| crystal | space group | theory | remark | result |
|---|---|---|---|---|
| AlCl2I | C2/m | HSE06+D3 | doubtful: it relaxed to a cell whose proportions differ from the given one's by over 8% | volume of the conventional unit cell 592.7 Å³; number of atoms in the cell 16 |
| Pt$_{12}$Sn$_3$Pb | Im-3m, #229 | GGA-PBEsol | - | cell volume (Z = 2) 520.6 Å³ |
| W5Mo3 | P4/mmm | GGA-PBEsol | - | volume of the unit cell 124.4 Å³; number of formula units Z 1 |
| Y$_5$Si$_3$ | P6$_3$/mcm, #193 | HSE | - | cell volume 393.0 Å³; number of atoms in the cell 16 |
| ZrWO$_5$ | Pm, #6 | MACE-MPA-0 (machine-learned potential) | - | volume of the conventional unit cell 101.6 Å³; number of atoms in the cell 7; volume per atom 14.51 Å³ |
| KAgHgS$_2$ | C2/m, #12 | r²SCAN | - | cell volume V (Z = 4) 538.6 Å³ |
| CrRu$_3$ | Pm-3m, #221 | PET-OMat-S (machine-learned potential) | - | cell volume 53.50 Å³; number of atoms in the cell 4 |
| Ag7Cu | Pmmm | GFN1-xTB (tight binding) | - | unit cell volume (Z = 1) 146.8 Å³; volume per atom 18.35 Å³ |
| HgZn2S3 | Cm | GGA-PBEsol | - | volume of the unit cell (Z = 2) 253.3 Å³ |
| CdSnSe2 | P4/mmm | r²SCAN | - | volume of the unit cell 99.92 Å³; number of atoms in the cell 4 |
| BaMg$_3$O$_4$ | Cmmm, #65 | BEEF-vdW | - | unit-cell volume (16 atoms) 205.3 Å³ |
| Li$_3$Au | Fm-3m, #225 | r2SCAN+rVV10 | - | unit cell volume (Z = 4) 241.6 Å³; volume per atom 15.10 Å³ |
| Mg$_3$Ni$_3$As$_4$ | P-43m, #215 | GGA-PBE | - | cell volume 191.6 Å³; number of atoms in the cell 10; volume per atom 19.16 Å³ |
| GaAlSb2 | Pmn21 | GGA-PBE | - | cell volume V 239.9 Å³; number of atoms in the cell 8; volume per atom 29.99 Å³ |
| Mg$_6$S$_2$SeTe$_3$ | P3m1, #156 | GGA-PBEsol | - | volume of the unit cell 338.4 Å³; number of formula units Z 1 |
| Ca$_2$AsH | P4/nmm, #129 | HSE | - | unit cell volume 160.2 Å³; number of formula units Z 2 |
| uranium monosilicide (USi) | Pnma, #62 | GGA-PBE | - | unit cell volume 156.8 Å³; number of atoms in the cell 8 |
| TlCu15Zn8Sn8S32 | P-4 | r2SCANh | - | cell volume (64 atoms) 1300 Å³ |
| HfZrTi2Si4 | Pm | PET-OMAD-S (machine-learned potential) | - | volume of the unit cell 126.6 Å³; number of formula units Z 1 |
| ScHOSe | P2$_1$/m, #11 | r²SCAN | - | volume of the conventional unit cell 114.8 Å³; number of atoms in the cell 8 |
| Ga$_6$B | P-1, #2 | r²SCAN | - | volume of the unit cell 872.2 Å³; number of atoms in the cell 49 |
| Ca$_7$TaSi$_2$N$_9$ | P2$_1$/m, #11 | r²SCAN | - | volume of the conventional unit cell (38 atoms) 532.8 Å³ |
| Cd2Ga3AlIn2 | C2/m | HSE | - | volume of the unit cell 343.5 Å³; number of formula units Z 2; volume per atom 21.47 Å³ |
| Hf$_2$NiCu$_3$Al$_2$ | P3m1, #156 | MACE-MPA-0 (machine-learned potential) | - | unit cell volume 120.8 Å³; number of atoms in the cell 8 |
| YLaSi2O7 | C2 | MACE-MPA-0 (machine-learned potential) | - | cell volume V (22 atoms) 310.1 Å³ |
| Na$_2$Sn$_2$O$_3$ | Pmc2$_1$, #26 | r²SCAN | - | volume of the conventional unit cell (Z = 2) 248.6 Å³ |
| LaIr$_3$ | R-3m, #166 | GGA-PBEsol | - | unit cell volume (hexagonal axes, Z = 9) 652.7 Å³ |
| YGe$_3$ | Cmcm, #63 | r2SCAN+rVV10 | - | cell volume V (16 atoms) 327.0 Å³; volume per atom 20.44 Å³ |
| AlB$_6$N$_4$As$_3$ | Cm, #8 | AM05 | - | unit cell volume (Z = 2) 263.6 Å³ |
| BaIr$_2$B$_2$ | I4/mmm, #139 | DFT-LDA | - | volume of the unit cell 168.8 Å³; number of formula units Z 2 |
| ScFeGa5 | P4/mmm | PET-OMat-S (machine-learned potential) | - | unit cell volume (7 atoms) 114.7 Å³ |
| CaPdIn2 | Cmcm | r²SCAN | - | unit-cell volume (16 atoms) 363.8 Å³ |